DFT results

| formula | space group | method | result |
|---|---|---|---|
| Li2FeGeO4 | Pmn2_1, #31 | r2SCAN+U | volume of the conventional unit cell (16 atoms) 174.4 Å³; volume per atom 10.90 Å³ |
| CdZr3 | Fmmm | SevenNet-0 (machine-learned potential) | conventional cell volume (Z = 4) 359.0 Å³ |
| Ni8O7 | P-3m1, #164 | r²SCAN | cell volume 138.8 Å³; number of formula units Z 1; volume per atom 9.250 Å³ |
| FeAu8 | I4/mmm, #139 | MACE-MPA-0 (machine-learned potential) | unit cell volume (Z = 2) 315.8 Å³; volume per atom 17.54 Å³ |
| C15 ZrV2 | Fd-3m, #227 | r2SCAN+SOC | cell volume (Z = 8) 393.7 Å³ |
| B1 NbC | - | PBEsol | unit cell volume (8 atoms) 88.12 Å³; volume per atom 11.01 Å³ |
| Na3As-type Na3Sb | - | PBEsol | volume of the unit cell (Z = 2) 230.7 Å³ |
| Ta2WCo9 | R3m | r²SCAN | cell volume (hexagonal axes, 36 atoms) 414.6 Å³ |
| ScBi3Ti2O9 | C2/m, #12 | MACE-MPA-0 (machine-learned potential) | volume of the unit cell 410.1 Å³; number of atoms in the cell 30; volume per atom 13.67 Å³ |
| Zn2Sn2As3Sb | C2, #5 | PET-MAD-S 1.6 (machine-learned potential) | unit cell volume 427.7 Å³; number of formula units Z 2; volume per atom 26.73 Å³ |
| Pb2ZrTiO6 | P4mm | r2SCAN+rVV10 | unit cell volume 135.7 Å³; number of atoms in the cell 10; volume per atom 13.57 Å³ |
| Sr3Pt2 | R-3, #148 | r²SCAN | cell volume (hexagonal axes) 1339 Å³; number of atoms in the cell 45 |
| TlGaSeTe | C2 | MACE-MPA-0 (machine-learned potential) | conventional cell volume (16 atoms) 513.6 Å³ |
| InBiS3 | C2/m | rVV10 | unit-cell volume (20 atoms) 521.1 Å³ |
| TbCu4In | F-43m, #216 | r²SCAN | volume of the conventional unit cell (Z = 4) 370.3 Å³; volume per atom 15.43 Å³ |
| scheelite LuVO4 | - | HSE06 | volume of the conventional unit cell (24 atoms) 273.0 Å³ |
| GaBiS2 | R-3m, #166 | MACE-MPA-0 (machine-learned potential) | cell volume (hexagonal axes, 12 atoms) 300.1 Å³ |
| K2MnZr2S6 | C2/m | r2SCAN+rVV10 | unit cell volume (Z = 2) 535.9 Å³ |
| wolframite-type NiMoO4 | - | SevenNet-0 (machine-learned potential) | volume of the conventional unit cell 133.9 Å³; number of formula units Z 2 |
| CeEuCoH6 | F-43m, #216 | r²SCAN | conventional cell volume (36 atoms) 379.4 Å³ |
| TaNbRu3 | Cmcm, #63 | SCAN+rVV10 | unit cell volume 307.8 Å³; number of atoms in the cell 20; volume per atom 15.39 Å³ |
| Y4Au2MgGa | C2/m, #12 | PBEsol | volume of the conventional unit cell (Z = 2) 372.3 Å³; volume per atom 23.27 Å³ |
| CdZnSi2SbP3 | P1, #1 | MACE-MPA-0 (machine-learned potential) | unit-cell volume 181.3 Å³; number of formula units Z 1; volume per atom 22.66 Å³ |
| cubic LaH2 | - | MACE-MPA-0 (machine-learned potential) | unit-cell volume (Z = 4) 177.4 Å³ |
| InAl2B28 | P1, #1 | r²SCAN | conventional cell volume 494.8 Å³; number of atoms in the cell 62; volume per atom 7.980 Å³ |
| RuIr3Ni2Si3 | P3m1, #156 | MACE-MPA-0 (machine-learned potential) | cell volume 129.8 Å³; number of atoms in the cell 9 |
| BeO | P63/m | SG4 | cell volume 97.41 Å³; number of formula units Z 6 |
| Ga4PAsSb2 | Pm | PBE | cell volume V 207.4 Å³; number of formula units Z 1 |
| YCu2O4 | I4_1/a, #88 | PBEsol | unit cell volume (28 atoms) 300.2 Å³; volume per atom 10.72 Å³ |
| KSi3AsSe5 | P1, #1 | r²SCAN | unit-cell volume (Z = 1) 266.3 Å³ |
| SrS2 | I4/mcm, #140 | HSE06+D3 | volume of the unit cell 273.2 Å³; number of atoms in the cell 12 |
| CuSnBi | F-43m | HSE12 | unit cell volume 291.1 Å³; number of formula units Z 4 |